DFT results

r2SCAN meta-GGA run on Sr₄Pd₂In₃ (#12) finished: CIELAB lightness = 83, colour parameter a* = 1, CIELAB b* = 13, C* (CIELAB color) = 13
r2SCAN meta-GGA run on Ti3GaB4 (Pmmm) finished: CIELAB lightness = 76, colour parameter a* = 1, CIELAB b* = 6, C* (CIELAB color) = 7
r2SCAN+rVV10 run on SrCuBiAs (#129) finished: CIELAB lightness = 75, colour parameter a* = 6, CIELAB b* = 30, C* (CIELAB color) = 31
r2SCAN meta-GGA run on BiNbNiSe₃ (#11) finished: CIELAB lightness = 71, colour parameter a* = 0.00, CIELAB b* = 5, C* (CIELAB color) = 5
r2SCAN meta-GGA run on RuIr₃Ga₄ (#47) finished: CIELAB lightness = 73, colour parameter a* = 2, CIELAB b* = 1, C* (CIELAB color) = 2
r2SCAN meta-GGA run on YRhPt2 (P4/mmm) finished: CIELAB lightness = 75, colour parameter a* = 2, CIELAB b* = -7, C* (CIELAB color) = 8
r2SCAN meta-GGA run on ScCu₂Zn₄ (#139) finished: CIELAB lightness = 79, colour parameter a* = 3, CIELAB b* = 4, C* (CIELAB color) = 4
r2SCAN meta-GGA run on TaIrPd2 (Amm2) finished: CIELAB lightness = 81, colour parameter a* = -1, CIELAB b* = 0.00, C* (CIELAB color) = 1
r2SCAN meta-GGA run on CaIrCu (Imma) finished: CIELAB lightness = 80, colour parameter a* = 2, CIELAB b* = 1, C* (CIELAB color) = 2
r2SCAN meta-GGA run on Nb₂Zn₂Al (#65) finished: CIELAB lightness = 78, colour parameter a* = 0.00, CIELAB b* = 1, C* (CIELAB color) = 1
r2SCAN meta-GGA run on TaVSn (I4mm) finished: CIELAB lightness = 78, colour parameter a* = -1, CIELAB b* = 2, C* (CIELAB color) = 2
r2SCAN meta-GGA run on CeMn₂Si₂ (#139) finished: CIELAB lightness = 75, colour parameter a* = 0.00, CIELAB b* = 3, C* (CIELAB color) = 3